Calculated properties

When Ag$_{3}$LaF$_{12}$ in Im$\bar{3}$ is calculated with r2SCAN, the total magnetic moment per formula unit is 0.00 μ_B.
When RbSnCl3 in Pna21 is calculated with r2SCAN+rVV10, the total magnetic moment per formula unit is 0.00 μ_B.
We ran r2SCAN+rVV10 on Ba4HfTi3O12 in I4mm and found that its total spin moment is 0.00 μB per formula unit.
We ran r2SCAN on elpasolite cesium sodium yttrium fluoride in Fm$\bar{3}$m and found that its magnetic moment is 0.00 μB/formula unit.